Q: What does r2SCAN meta-GGA give for Cu3VS2Te2 [Cmm2] (remark: without LO-TO splitting)?
A: The highest zone-center phonon is 433 cm⁻¹.

Q: What does r2SCAN meta-GGA give for TmAgSe2 [P212121]?
A: The strongest infrared line is 126 cm-1, the strongest infrared line's intensity is 238 km/mol, the total infrared intensity is 871 km/mol and the highest polar longitudinal frequency is 208 cm-1.

Task: estimate the r2SCAN+SOC result for AuF [I41/amd].
Answer: valence spin splitting 0.00 meV, valence spin splitting coefficient α 0.00 eV Å, conduction spin splitting 0.00 meV and conduction spin splitting coefficient α 0.00 eV Å

Task: estimate the HSE06 hybrid DFT result for LiTlS2 [I-42d].
Answer: calculated band gap 2.2 eV

Q: What does r2SCAN+rVV10+SOC give for ZnAsS3 [C2/m]?
A: The formation energy is -0.4 eV per atom.

Q: What does r2SCAN meta-GGA give for Mg2Ga5 [I4/mmm]?
A: The wavelength (dip in reflectance) is 720 nm and the reflectance (dip in reflectance) is 61 %.

Q: What does r2SCAN meta-GGA give for Ge(PO4)F [Pnma]?
A: The rms displacement at 298 K (Ge, a) is 0.059 Å, the rms displacement at 298 K (Ge, b) is 0.057 Å, the rms displacement at 298 K (Ge, c) is 0.066 Å, the rms displacement at 298 K (P, a) is 0.066 Å, the rms displacement at 298 K (P, b) is 0.054 Å and the rms displacement at 298 K (P, c) is 0.060 Å.

Q: What does r2SCAN meta-GGA give for MoAl12 [Im-3] (T = 300 K) (remark: metallic, and in good metals electrons carry most of the heat; the lattice part leaves out scattering by electrons, so may be too high)?
A: The electronic thermal conductivity by Wiedemann Franz at 300 K is 33 W/(m K), the lattice thermal conductivity is 5.4 W/(m K), the isotopically pure lattice thermal conductivity is 5.4 W/(m K), the lattice thermal conductivity in 100 nm grains is 4.1 W/(m K), the lattice thermal diffusivity is 2.4 mm²/s, the isochoric heat capacity is 2.25 MJ/(m³ K) and the heat capacity weighted anharmonic linewidth percent of frequency is 1.4.